## rhombohedral FeYB2O6 (space group R-3, #148)
HSE06 results
remark: not the ground state
unit-cell volume (hexagonal axes, 30 atoms): 310.4 Å³

## C3Se8 (space group P-1)
rVV10 results
volume of the unit cell: 524.0 Å³
number of formula units Z: 2

## tetragonal ZnCaSr2Ba (space group P4/mmm, #123)
r2SCAN results
unit cell volume: 239.7 Å³
number of formula units Z: 1
volume per atom: 47.94 Å³

## orthorhombic PtNiSi2 (space group Pmn2_1, #31)
PBEsol results
conventional cell volume: 107.5 Å³
number of atoms in the cell: 8
volume per atom: 13.44 Å³

## tetragonal PtCr7 (space group I4/mmm, #139)
PBEsol results
remark: doubtful
volume of the conventional unit cell (16 atoms): 190.0 Å³

## hexagonal InN (space group P6_3/mmc, #194)
PBE results
conventional cell volume: 55.13 Å³
number of atoms in the cell: 4
volume per atom: 13.78 Å³

## cubic YZn2Sr (space group Fm-3m, #225)
rMS-RPBEl results
cell volume V: 419.2 Å³
number of atoms in the cell: 16
volume per atom: 26.20 Å³

## monoclinic OsIrSbTeSeS (space group Pc, #7)
r2SCAN+rVV10 results
cell volume (Z = 2): 230.0 Å³